{"formula": "TiRu on 6H-SiC(000-1)", "xc": "r2SCAN with HSE06 band edges", "remark": "this method failed its lab check", "Schottky barrier Φn [eV]": 1.24, "Schottky barrier Φp [eV]": 1.67}
{"formula": "Pt(001) on Si-ended La2SiO5(010) (X1 oxyorthosilicate structure)", "xc": "r2SCAN+rVV10 with HSE06 band edges", "Schottky barrier Φn [eV]": 3.05}
{"formula": "film of cubic AuZn(100) on tetragonal BaHCl(001)", "xc": "r2SCAN+rVV10 with HSE06 band edges", "remark": "this method failed a lab check: a barrier's change between two metals on one substrate", "Schottky barrier Φn [eV]": 1.14, "Schottky barrier Φp [eV]": 3.29}
{"formula": "amorphous Mg0.8Nb0.2O1.11N0.12 on monolayer MoTe2", "xc": "r2SCAN with hybrid band edges", "remark": "a learned potential made the glass; this method failed its lab check", "conduction band offset of Mg0.8Nb0.2O1.11N0.12 with respect to MoTe2 [eV]": 2.104, "valence band offset of MoTe2 with respect to Mg0.8Nb0.2O1.11N0.12 [eV]": 1.933}
{"formula": "film of orthorhombic W2C(010) on cubic GaP(110)", "xc": "r2SCAN+rVV10 with HSE06 band edges", "remark": "this method failed a lab check: a barrier's change between two metals on one substrate", "Schottky barrier Φn [eV]": 1.33, "Schottky barrier Φp [eV]": 0.88}
{"formula": "ZrRu2 deposited on diamond(111)", "xc": "r2SCAN with HSE06 band edges", "remark": "this method failed its lab check", "Schottky barrier Φn [eV]": 3.94, "Schottky barrier Φp [eV]": 1.35}
{"formula": "Fm-3m Ac(111) on F-43m BAs(111)A, fit 2", "xc": "r2SCAN+rVV10 with HSE06 band edges", "remark": "this method failed a lab check: a barrier's change between two metals on one substrate", "Schottky barrier Φn [eV]": 1.07, "Schottky barrier Φp [eV]": 0.686}
{"formula": "film of cubic Rh(111) on tetragonal InGaP2(100) [zincblende (110)]", "xc": "r2SCAN+rVV10 with HSE06 band edges", "remark": "this method failed a lab check: a barrier's change between two metals on one substrate", "Schottky barrier Φn [eV]": 0.42, "Schottky barrier Φp [eV]": 1.36}
{"formula": "film of rhombohedral Sb(0001) on hexagonal GaN(11-20)", "xc": "r2SCAN+rVV10 with HSE06 band edges", "remark": "this method failed a lab check: a barrier's change between two metals on one substrate", "Schottky barrier Φn [eV]": 1.57, "Schottky barrier Φp [eV]": 1.63}
{"formula": "film of cubic PdGa(100) on rhombohedral CaMgC2O6(10-14)", "xc": "r2SCAN+rVV10 with HSE06 band edges", "remark": "this method failed a lab check: a barrier's change between two metals on one substrate", "Schottky barrier Φn [eV]": 3.08, "Schottky barrier Φp [eV]": 4.12}
{"formula": "WIr3 deposited on InAlP2(001)", "xc": "r2SCAN with HSE06 band edges", "remark": "this method failed its lab check", "Schottky barrier Φn [eV]": 1.15, "Schottky barrier Φp [eV]": 1.08}
{"formula": "NiSi deposited on Si(111), with segregated Al", "xc": "r2SCAN with HSE06 band edges", "remark": "this method failed its lab check", "Schottky barrier Φn [eV]": 0.62, "Schottky barrier Φp [eV]": 0.50}